DFT results

Within DFT-HSE06, Al7GaSc4Lu4O24 (P-1) is found to have a highest phonon frequency at Γ with the non-analytical term correction of 797 1/cm.